First-principles data

formula	symmetry	functional	result
Ca<sub>3</sub>MoO<sub>5</sub>	Cc, no. 9	DFT-HSE06	conventional cell volume 472.7 Å³; number of atoms in the cell 36; volume per atom 13.13 Å³
SrMg3Cu2	P6/mmm	rev-vdW-DF2	unit cell volume 132.2 Å³; number of formula units Z 1
Mg<sub>8</sub>Bi	I4/mmm, no. 139	r²SCAN+D3(BJ)	unit cell volume (Z = 2) 410.8 Å³
InAlO<sub>3</sub>	R-3, no. 148	DFT-r2SCAN	cell volume (hexagonal axes) 315.3 Å³; number of atoms in the cell 30
ErMgNi	P-62m	DFT-r2SCAN	conventional cell volume 174.0 Å³; number of formula units Z 3
Ni<sub>3</sub>Au<sub>2</sub>In<sub>2</sub>	R-3m, no. 166	DFT-r2SCAN	volume of the unit cell (hexagonal axes, 21 atoms) 330.1 Å³; volume per atom 15.72 Å³
Mg<sub>3</sub>CdTe<sub>4</sub>	P-43m, no. 215	HSEsol	unit cell volume 266.2 Å³; number of formula units Z 1
AgGd2Ge2	P4/mbm	DFT-PBE	conventional cell volume 225.2 Å³; number of formula units Z 2; volume per atom 22.52 Å³
AlSi<sub>3</sub>N<sub>5</sub>	Pm, no. 6	DFT-r2SCAN	unit cell volume 659.6 Å³; number of atoms in the cell 63
V (vanadium metal)	Pm-3n, no. 223	DFT-PBEsol	unit-cell volume 105.7 Å³; number of atoms in the cell 8
InTe (indium(II) telluride)	C2/m, no. 12	r²SCAN+rVV10	volume of the unit cell 293.5 Å³; number of atoms in the cell 8
LaCuSb	P6<sub>3</sub>/mmc, no. 194	DFT-PBEsol	unit cell volume 285.3 Å³; number of formula units Z 4